Within DFT (r2SCAN), ZnCN2 (zinc cyanamide) [R-3m] is found to have a wavenumber ν̃ of the most intense IR line of 2071 1/cm, a maximum IR mode intensity of 4198 km/mol, a combined IR intensity of all vibrational modes of 5410 km/mol and a highest infrared-active longitudinal optical mode frequency of 2247 1/cm.

Sr2Mn2SnO8 [C2/m] was studied in r2SCAN+U and HSE06, where its wavenumber ν̃ of the most intense IR line equals 334 1/cm, its maximum IR mode intensity equals 2615 km/mol, its combined IR intensity of all vibrational modes equals 9925 km/mol and its highest infrared-active longitudinal optical mode frequency equals 695 1/cm.

InMoO4 [P-3m1] was studied in r2SCAN+U, where its wavenumber ν̃ of the most intense IR line equals 831 1/cm, its maximum IR mode intensity equals 3069 km/mol, its combined IR intensity of all vibrational modes equals 4486 km/mol and its highest infrared-active longitudinal optical mode frequency equals 971 1/cm.

Within r2SCAN+U+rVV10 and HSE06, NH4Co(HCO2)Cl2 [C2/c] is found to have a wavenumber ν̃ of the most intense IR line of 3122 1/cm, a maximum IR mode intensity of 1863 km/mol, a combined IR intensity of all vibrational modes of 7647 km/mol and a highest infrared-active longitudinal optical mode frequency of 3421 1/cm.